Calculated properties

Task: estimate the DFT-HSE06 result for rhombohedral Pb₄MgS₄Se (R3̄m, No. 166).
Answer: calculated bandgap 0.71 eV